First-principles data

GGA-PBEsol gives Sc6Mn3AlGa2C3 [C2/m] (-2.4% uniaxial strain along [100]) a DOS near EF (about ±0.4 eV) of 0.441 states/eV per atom, an E_strain of 5.480 meV/atom and a uniaxial stress σ (positive in tension) of -4.928 GPa. MS-B86bl predicts that a substitutional Ta impurity at the Ni site in trigonal In3Ni2 [P-3m1, #164] (sublattice concentration 1/12) has a DOS near EF (about ±0.4 eV) of 0.412 states/eV per atom. DFT-LDA predicts that WAlO4 [Cmmm] has a DOS near EF (about ±0.4 eV) of 0.203 states/eV per atom. AM05 gives Sb substituting for Sn (12-fold site) in Mn3Sn2Se2 [R-3m] (1 in 8) a DOS near EF (about ±0.4 eV) of 0.595 states/eV per atom, a spin polarization near the Fermi level of -12.67 %, a total spin moment per cell of 21.6 μB and a maximum site-projected spin moment of 1.862 μB. r²SCAN predicts that a substitutional Mn impurity at the Co site in cubic AsCoNi [F-43m, #216] (sublattice concentration 1/8) has a DOS near EF (about ±0.4 eV) of 0.596 states/eV per atom. GGA-PBEsol gives hexagonal TiS (titanium monosulphide) [P-6m2, #187] a DOS near EF (about ±0.4 eV) of 0.317 states/eV per atom. TASK gives SrPtPb [P213] (+3% biaxial strain in the (001) plane, other dimensions held) a DOS near EF (about ±0.4 eV) of 0.419 states/eV per atom. HSE predicts that a neutral vacant Zr site (site 2 of 2) in hexagonal C2InSiZr4 [P-6m2, #187] (32-atom host supercell) has a DOS near EF (about ±0.4 eV) of 0.324 states/eV per atom. r²SCAN gives Mo substituting for W (3-fold site) in HfWN2 [P-6] (11.1% Mo) a DOS near EF (about ±0.4 eV) of 0.146 states/eV per atom. v2-sregTM predicts that monoclinic Mo3PtS4Te4 [P2/m, #10] has a DOS near EF (about ±0.4 eV) of 0.424 states/eV per atom. BLYP predicts that a substitutional Au impurity at the Fe site in tetragonal FePtRh6 [P4/mmm, #123] (sublattice concentration 1/4) has a DOS near EF (about ±0.4 eV) of 1.344 states/eV per atom, a spin polarization near the Fermi level of 2.95 %, a total spin moment per cell of 3.008 μB and a maximum site-projected spin moment of 2.758 μB. SCAN+rVV10 gives a substitutional Ti impurity at the Hf site in tetragonal Hf2MgNi9 [P4/mmm, #123] (sublattice concentration 1/8) a DOS near EF (about ±0.4 eV) of 0.573 states/eV per atom, a spin polarization near the Fermi level of -36.99 %, a total spin moment per cell of 5.098 μB and a maximum site-projected spin moment of 0.543 μB. HISS gives cubic BiMnNi6 [Fm-3m, #225] (SL with (m, n) = (1, 1)) a DOS near EF (about ±0.4 eV) of 0.285 states/eV per atom, a spin polarization near the Fermi level of -16.92 % and a maximum site-projected spin moment of 4.071 μB. r²SCAN predicts that CoNiSn [Cmcm] (remark: doubtful: the average over energy may be far from the value at the Fermi level itself, and can even change the other way) has a DOS near EF (about ±0.4 eV) of 0.534 states/eV per atom. mBEEF gives tetragonal CrGaRu2Zn [P4/mmm, #123] (SL with (m, n) = (1, 1)) a DOS near EF (about ±0.4 eV) of 0.550 states/eV per atom, a spin polarization near the Fermi level of 45.04 % and a maximum site-projected spin moment of 2.310 μB. GGA-PBEsol predicts that monoclinic AlTi3Zn2 [P2/m, #10] has a DOS near EF (about ±0.4 eV) of 0.933 states/eV per atom and a highest zone-center phonon frequency of the computed cell of 355.3 1/cm. revTPSS predicts that orthorhombic Co2Ni3Si10 [Immm, #71] ((001) biaxial strain, ε = +2.4%) has a DOS near EF (about ±0.4 eV) of 0.193 states/eV per atom. r²SCAN gives C substituting for B in YNi3AuB [P-31m] (1 in 6) a DOS near EF (about ±0.4 eV) of 0.444 states/eV per atom. r²SCAN predicts that monoclinic CrHfN4Ti2 [Cm, #8] has a DOS near EF (about ±0.4 eV) of 0.333 states/eV per atom, a spin polarization near the Fermi level of -17.74 % and a maximum site-projected spin moment of 1.852 μB. GGA-PBEsol predicts that orthorhombic Cu4Ge3SiZr2 [Amm2, #38] (remark: doubtful: it relaxed to a cell whose proportions differ from the given one's by over 8%) has a DOS near EF (about ±0.4 eV) of 0.298 states/eV per atom, a polycrystalline shear modulus in the Voigt-Reuss-Hill approximation of 50.06 GPa, a Young's modulus (Voigt–Reuss–Hill average) of 134.5 GPa, a highest zone-center phonon frequency of the computed cell of 442.9 1/cm, an E_mix (ref. ZrCu2Si2 and ZrCu2Ge2, both I4/mmm) of 1.910 meV/atom and a Poisson's ratio (Hill) of 0.343. HSE gives Fe3Cu5 [P2/m] (at 8 GPa) (remark: doubtful: the run may have ended in a false, metastable or unconverged electronic or spin state) a DOS near EF (about ±0.4 eV) of 0.315 states/eV per atom and a maximum site-projected spin moment of 3.300 μB. HSE predicts that a neutral vacant Bi site in monoclinic As2BiLa4Te [P2/m, #10] (32-atom host supercell) has a DOS near EF (about ±0.4 eV) of 0.367 states/eV per atom. HSE predicts that orthorhombic PtSnZr2 [Amm2, #38] (SL with (m, n) = (1, 1)) has a DOS near EF (about ±0.4 eV) of 0.745 states/eV per atom. HSE06+D3(BJ) gives triclinic SSb3Se2 [P1, #1] a DOS near EF (about ±0.4 eV) of 0.067 states/eV per atom. HSE predicts that tetragonal AgCu3 [P4/mmm, #123] has a DOS near EF (about ±0.4 eV) of 0.232 states/eV per atom. r²SCAN gives tetragonal AlNi12P3 [P4/mmm, #123] ((100) biaxial strain, ε = -0.8%) a DOS near EF (about ±0.4 eV) of 0.725 states/eV per atom, an E_strain of 1.316 meV/atom and an average in-plane stress (σxx + σyy)/2 (tensile > 0) of -2.533 GPa. GGA-PBEsol predicts that Sc2Al3SiGe [P-1] (+4.5% biaxial strain in the (001) plane) has a DOS near EF (about ±0.4 eV) of 0.333 states/eV per atom, an E_strain of 39.26 meV/atom and an average in-plane stress (σxx + σyy)/2 (tensile > 0) of 7.297 GPa. r2SCAN+rVV10 predicts that Sc4Nb4SnGe3 [I4mm] has a DOS near EF (about ±0.4 eV) of 0.724 states/eV per atom. GGA-PBEsol gives orthorhombic CoNi2Pt [F222, #22] a DOS near EF (about ±0.4 eV) of 1.304 states/eV per atom, a spin polarization near the Fermi level of -50.66 % and a maximum site-projected spin moment of 1.800 μB. vdW-DF-cx predicts that L21 GaRu2V has a DOS near EF (about ±0.4 eV) of 0.316 states/eV per atom. GAM predicts that tetragonal B2Ti3 [P4/mbm, #127] has a DOS near EF (about ±0.4 eV) of 0.880 states/eV per atom. GGA-PBEsol gives CrCo2Zn2 [I4/mmm] a DOS near EF (about ±0.4 eV) of 0.740 states/eV per atom.